Sn2MnTe4 in C2/m | PBEsol | formation energy from the elements -0.1 eV per atom
NbFePt14 in P4/mmm | r2SCAN | formation energy from the elements -0.3 eV per atom
GeSe1−xTex (x = 0.125) in Pnma, random solid solution | r2SCAN+rVV10 | formation energy from the elements -0.2 eV per atom
KBa4Ti5O14F in P4/mmm | r2SCAN | formation energy from the elements -3.3 eV per atom
SmNi2Sb2 in P4/nmm | r2SCAN | formation energy from the elements -0.7 eV per atom
SrZnHgAl2 in Cmcm | r2SCAN | formation energy from the elements -0.4 eV per atom
Nb4P5 in I4/m | PBEsol | formation energy from the elements -0.7 eV per atom
NaLi2PuCl8 in P-1 | r2SCAN+U | formation energy from the elements -1.8 eV per atom
Zr4Ti4SiGe3 in I4mm | LDA | formation energy from the elements -0.8 eV per atom
phase II cesium nitrate | PBE0 | formation energy from the elements -1.0 eV per atom; vs measured: formation enthalpy -118.11 kcal/mol (298 K)
HfPt2S4Se2 in P-3m1 | BEEF-vdW (remark: doubtful: it relaxed to a cell whose proportions differ from the given one's by over 8%) | formation energy from the elements -0.8 eV per atom
La3Au5Si2 in P21/c | r2SCAN | formation energy from the elements -0.9 eV per atom
CaCu2 in Imma | PET-OMat-S (machine-learned potential) | formation energy from the elements -0.1 eV per atom
SrMgAu2Ga2 in P-3m1 | MS0 | formation energy from the elements -0.7 eV per atom
SrAuGe3 in I4mm | BEEF-vdW | formation energy from the elements -0.3 eV per atom
Ca4GdO(BO3)3 in Cm | revPBE | formation energy from the elements -2.8 eV per atom